With DFT (PBEsol), we obtain for In5AlP4Sb2 (P3m1) a conventional cell volume (Z = 1) of 328.1 Å³.
Calculations on Sn3SiO8 (R-3) with DFT (PBEsol) yield a conventional cell volume (hexagonal axes) of 364.7 Å³, a number of formula units Z of 3 and a volume per atom of 10.13 Å³.
Calculations on BaNp2F11 (Ibam) with DFT (r2SCAN) yield a conventional cell volume (Z = 4) of 1102 Å³.
Calculations on CsPdO6I (P312) with DFT (r2SCAN) yield a conventional cell volume (9 atoms) of 158.0 Å³ and a volume per atom of 17.56 Å³.
Calculations on MnS (P63/mmc) with hybrid DFT (HSE06) yield a conventional cell volume (Z = 2) of 70.20 Å³.
Calculations on FePtO3 (Cmmm) with DFT (r2SCAN) yield a conventional cell volume (20 atoms) of 217.7 Å³.
Calculations on Sc2Ir3PdSi4 (P-4m2) with SevenNet-0 (machine-learned potential) yield a conventional cell volume (10 atoms) of 161.8 Å³.
With revPBE, we obtain for FePtNi2 (Pmma) a conventional cell volume of 102.2 Å³, a number of atoms in the cell of 8 and a volume per atom of 12.77 Å³.
With r2SCAN+rVV10, we obtain for BaC2 (C2/m) a conventional cell volume of 136.9 Å³ and a number of formula units Z of 2.
With r2SCANh, we obtain for Cu2ZnSiTeSe3 (Cm) a conventional cell volume of 358.2 Å³ and a number of atoms in the cell of 16.
With r2SCAN+SOC, we obtain for HfNi6Sb (P4/mmm) a conventional cell volume (8 atoms) of 100.5 Å³.
With DFT (PBEsol), we obtain for AsAuF6 (Fm-3m) a conventional cell volume (Z = 4) of 592.2 Å³.
Calculations on Li4MnTe3O12 (P2) with PBE+U yield a conventional cell volume of 227.8 Å³ and a number of formula units Z of 1.
With r2SCAN+U+rVV10, we obtain for CsMoBr3 (C2/c) a conventional cell volume (20 atoms) of 679.4 Å³.
Calculations on Ti3W13 (Amm2) with DFT (r2SCAN) yield a conventional cell volume (Z = 2) of 506.6 Å³.
With DFT (r2SCAN), we obtain for LuBO3 (lutetium borate) (P2_1/c) a conventional cell volume of 204.4 Å³, a number of formula units Z of 4 and a volume per atom of 10.22 Å³.
With PET-MAD-S 1.6+D3(BJ) (machine-learned potential), we obtain for C9H6FeO8 (P-1) a conventional cell volume (Z = 2) of 550.2 Å³.
Calculations on MgCu2O3 (P4mm) with rev-vdW-DF2 yield a conventional cell volume (12 atoms) of 149.3 Å³ and a volume per atom of 12.44 Å³.
Calculations on Tl2Cu6SeS3 (Cm) with hybrid DFT (HSE06) yield a conventional cell volume of 458.2 Å³ and a number of atoms in the cell of 24.
With SCAN+rVV10, we obtain for GeSe (P3m1) a conventional cell volume (Z = 1) of 52.73 Å³ and a volume per atom of 26.36 Å³.
Calculations on ZnGa4Se5 (P3m1) with HSE06+D3 yield a conventional cell volume (20 atoms) of 466.6 Å³.
With DFT (r2SCAN), we obtain for CaNd2Os3Si9 (Fmm2) a conventional cell volume of 1067 Å³ and a number of formula units Z of 4.
With DFT (r2SCAN), we obtain for TiAg3 (P4/mmm) a conventional cell volume (4 atoms) of 68.38 Å³.
With DFT-LDA, we obtain for ScYN2 (P4/mmm) a conventional cell volume of 49.83 Å³, a number of atoms in the cell of 4 and a volume per atom of 12.46 Å³.